DFT results

| Crystal | Symmetry | Theory | Result |
|---|---|---|---|
| Cs3Ac(PO4)2 | No. 11 | r2SCAN meta-GGA | n(P 3p) per atom summed over filled states 1.1; occupied P 3p band centre relative to the VBM -4.51 eV; n(O 2p) per atom summed over filled states 5.0; occupied O 2p band centre relative to the VBM -2.22 eV |
| Fe6Pd12N | R-3m | r2SCAN meta-GGA | n(Fe 3d) per atom summed over filled states 6.4; normalized first moment of the occupied Fe 3d projected density of states about E_F -3.80 eV; n(Pd 4d) per atom summed over filled states 9.3; normalized first moment of the occupied Pd 4d projected density of states about E_F -3.03 eV; n(N 2p) per atom summed over filled states 4.5; normalized first moment of the occupied N 2p projected density of states about E_F -5.35 eV |
| SrYbZn2O2S2 | No. 156 | r2SCAN meta-GGA | n(O 2p) per atom summed over filled states 5.2; normalized first moment of the occupied O 2p projected density of states about E_F -5.22 eV; n(S 3p) per atom summed over filled states 5.1; normalized first moment of the occupied S 3p projected density of states about E_F -5.68 eV |
| Pa(SO4)2Cl | No. 164 | r2SCAN meta-GGA | n(Cl 3p) per atom summed over filled states 5.2; occupied Cl 3p band centre relative to the VBM -1.12 eV; n(O 2p) per atom summed over filled states 4.7; occupied O 2p band centre relative to the VBM -3.17 eV |
| MgCu8Sn3 | P3m1 | r2SCAN meta-GGA | n(Cu 3d) per atom summed over filled states 9.8; normalized first moment of the occupied Cu 3d projected density of states about E_F -3.29 eV; n(Sn 5s) per atom summed over filled states 1.6; normalized first moment of the occupied Sn 5s projected density of states about E_F -7.36 eV; n(Sn 5p) per atom summed over filled states 3.1; normalized first moment of the occupied Sn 5p projected density of states about E_F -4.11 eV |
| KTeOF3 | No. 4 | r2SCAN meta-GGA | n(K 3p) per atom summed over filled states 6.0; occupied K 3p band centre relative to the VBM -10.27 eV; n(Te 5s) per atom summed over filled states 1.4; occupied Te 5s band centre relative to the VBM -7.17 eV; n(Te 5p) per atom summed over filled states 1.7; occupied Te 5p band centre relative to the VBM -3.47 eV |
| C20H22N2NiO10S2 | No. 2 | r2SCAN+rVV10 | n(C 2p) per atom summed over filled states 2.8; occupied C 2p band centre relative to the VBM -5.14 eV; n(O 2p) per atom summed over filled states 4.9; occupied O 2p band centre relative to the VBM -4.31 eV; n(S 3p) per atom summed over filled states 1.4; occupied S 3p band centre relative to the VBM -7.08 eV |
| Ba2Pd3InSb4 | P-4m2 | r2SCAN+rVV10 | n(Ba 5p) per atom summed over filled states 6.0; normalized first moment of the occupied Ba 5p projected density of states about E_F -13.78 eV; n(Pd 4d) per atom summed over filled states 9.4; normalized first moment of the occupied Pd 4d projected density of states about E_F -3.12 eV; n(In 5s) per atom summed over filled states 1.2; normalized first moment of the occupied In 5s projected density of states about E_F -6.28 eV |
| Mg2ZrRh2 | Cmmm | r2SCAN meta-GGA | n(Zr 4d) per atom summed over filled states 2.9; normalized first moment of the occupied Zr 4d projected density of states about E_F -3.16 eV; n(Rh 4d) per atom summed over filled states 8.6; normalized first moment of the occupied Rh 4d projected density of states about E_F -2.83 eV |
| Ti3RhGe2 | No. 71 | r2SCAN meta-GGA | n(Ge 4p) per atom summed over filled states 3.2; normalized first moment of the occupied Ge 4p projected density of states about E_F -3.49 eV |
| LiPbBiCl6 | No. 163 | r2SCAN+rVV10 | n(Pb 6s) per atom summed over filled states 2.0; occupied Pb 6s band centre relative to the VBM -6.21 eV; n(Pb 6p) per atom summed over filled states 1.2; n(Bi 6s) per atom summed over filled states 2.0; occupied Bi 6s band centre relative to the VBM -9.20 eV; n(Bi 6p) per atom summed over filled states 1.8 |
| Mg(HF2)2 | No. 70 | r2SCAN meta-GGA | n(H 1s) per atom summed over filled states 0.3; occupied H 1s band centre relative to the VBM -5.58 eV; n(F 2p) per atom summed over filled states 5.7; occupied F 2p band centre relative to the VBM -1.77 eV |
| Sc3Zr2Bi3 | P63/mcm | r2SCAN meta-GGA | n(Sc 3d) per atom summed over filled states 1.9; normalized first moment of the occupied Sc 3d projected density of states about E_F -1.50 eV; n(Zr 4d) per atom summed over filled states 3.3; normalized first moment of the occupied Zr 4d projected density of states about E_F -1.83 eV; n(Bi 6s) per atom summed over filled states 1.6; normalized first moment of the occupied Bi 6s projected density of states about E_F -11.80 eV |
| Pd5CdAs | No. 123 | r2SCAN meta-GGA | n(As 4p) per atom summed over filled states 3.4; normalized first moment of the occupied As 4p projected density of states about E_F -4.80 eV |
| Y3Pt4Ga4 | No. 71 | r2SCAN meta-GGA | n(Ga 4p) per atom summed over filled states 2.2; normalized first moment of the occupied Ga 4p projected density of states about E_F -3.41 eV |
| CH4BaN6O4 | No. 2 | r2SCAN+rVV10 | n(N 2p) per atom summed over filled states 3.0; occupied N 2p band centre relative to the VBM -3.98 eV; n(H 1s) per atom summed over filled states 0.4; occupied H 1s band centre relative to the VBM -7.11 eV |
| C14H13CuN5O2 | No. 2 | r2SCAN+rVV10 | n(N 2p) per atom summed over filled states 3.3; occupied N 2p band centre relative to the VBM -5.10 eV; n(H 1s) per atom summed over filled states 0.7; occupied H 1s band centre relative to the VBM -6.36 eV |
| RbK(BH4)2 | No. 166 | r2SCAN meta-GGA | n(H 1s) per atom summed over filled states 1.0; occupied H 1s band centre relative to the VBM -1.64 eV |
| Mg2RhAu4 | No. 139 | r2SCAN meta-GGA | n(Rh 4d) per atom summed over filled states 8.7; normalized first moment of the occupied Rh 4d projected density of states about E_F -1.67 eV; n(Au 5d) per atom summed over filled states 9.8; normalized first moment of the occupied Au 5d projected density of states about E_F -4.57 eV |
| La6YIn2 | C2/m | r2SCAN meta-GGA | n(La 5d) per atom summed over filled states 2.3; normalized first moment of the occupied La 5d projected density of states about E_F -1.01 eV; n(La 4f) per atom summed over filled states 0.1; normalized first moment of the occupied La 4f projected density of states about E_F -0.67 eV; n(Y 4d) per atom summed over filled states 1.8; normalized first moment of the occupied Y 4d projected density of states about E_F -1.09 eV |
| C12H24Cl2CuMn2N4O8 | P-1 | r2SCAN+rVV10 | n(Mn 3d) per atom summed over filled states 5.2; occupied Mn 3d band centre relative to the VBM -2.15 eV; n(C 2p) per atom summed over filled states 2.5; occupied C 2p band centre relative to the VBM -6.70 eV; n(O 2p) per atom summed over filled states 4.7; occupied O 2p band centre relative to the VBM -4.96 eV |
| BeAlSiO4(OH) | No. 14 | r2SCAN meta-GGA | n(O 2p) per atom summed over filled states 5.1; occupied O 2p band centre relative to the VBM -2.97 eV |
| Ti3MoSn2 | No. 65 | r2SCAN meta-GGA | n(Sn 5p) per atom summed over filled states 3.0; normalized first moment of the occupied Sn 5p projected density of states about E_F -3.42 eV |
| K2PdAs2Se6 | No. 147 | r2SCAN+rVV10 | n(K 3p) per atom summed over filled states 6.0; occupied K 3p band centre relative to the VBM -13.85 eV; n(Pd 4d) per atom summed over filled states 8.7; occupied Pd 4d band centre relative to the VBM -4.00 eV; n(As 4s) per atom summed over filled states 1.8; occupied As 4s band centre relative to the VBM -10.60 eV |
| TlSbCl4 | No. 14 | r2SCAN+rVV10 | n(Tl 6s) per atom summed over filled states 2.0; occupied Tl 6s band centre relative to the VBM -2.92 eV; n(Tl 6p) per atom summed over filled states 0.7; n(Sb 5s) per atom summed over filled states 1.9; occupied Sb 5s band centre relative to the VBM -7.21 eV; n(Sb 5p) per atom summed over filled states 2.0 |
| Na3Sr2TcO6 | No. 12 | r2SCAN meta-GGA | n(Tc 4d) per atom summed over filled states 4.6; occupied Tc 4d band centre relative to the VBM -4.02 eV; n(O 2p) per atom summed over filled states 5.2; occupied O 2p band centre relative to the VBM -2.93 eV |
| K2CdBr3Cl | No. 71 | r2SCAN+rVV10 | n(K 3p) per atom summed over filled states 6.0; occupied K 3p band centre relative to the VBM -12.10 eV; n(Cd 4d) per atom summed over filled states 10; occupied Cd 4d band centre relative to the VBM -7.01 eV; n(Br 4p) per atom summed over filled states 5.7; occupied Br 4p band centre relative to the VBM -0.94 eV |
| YRh2Ga3 | No. 63 | r2SCAN meta-GGA | n(Y 4d) per atom summed over filled states 1.9; normalized first moment of the occupied Y 4d projected density of states about E_F -2.53 eV; n(Rh 4d) per atom summed over filled states 8.4; normalized first moment of the occupied Rh 4d projected density of states about E_F -2.85 eV; n(Ga 4s) per atom summed over filled states 1.1; normalized first moment of the occupied Ga 4s projected density of states about E_F -7.14 eV |
| PbWO4I | No. 12 | r2SCAN+rVV10 | n(Pb 6s) per atom summed over filled states 1.9; occupied Pb 6s band centre relative to the VBM -5.17 eV; n(Pb 6p) per atom summed over filled states 0.8; occupied Pb 6p band centre relative to the VBM -3.77 eV; n(W 5d) per atom summed over filled states 3.2; occupied W 5d band centre relative to the VBM -4.13 eV |
| Ni2RhSi2 | No. 12 | r2SCAN meta-GGA | n(Ni 3d) per atom summed over filled states 8.9; normalized first moment of the occupied Ni 3d projected density of states about E_F -2.50 eV; n(Rh 4d) per atom summed over filled states 8.4; normalized first moment of the occupied Rh 4d projected density of states about E_F -3.12 eV; n(Si 3p) per atom summed over filled states 2.9; normalized first moment of the occupied Si 3p projected density of states about E_F -4.89 eV |
| Cs3VO3S | No. 11 | r2SCAN+rVV10 | n(Cs 5p) per atom summed over filled states 5.9; occupied Cs 5p band centre relative to the VBM -7.25 eV; n(V 3d) per atom summed over filled states 3.1; occupied V 3d band centre relative to the VBM -2.84 eV; n(O 2p) per atom summed over filled states 4.9; occupied O 2p band centre relative to the VBM -2.10 eV |
| V12InAl3 | Pmmm | r2SCAN meta-GGA | n(Al 3p) per atom summed over filled states 2.7; normalized first moment of the occupied Al 3p projected density of states about E_F -2.62 eV |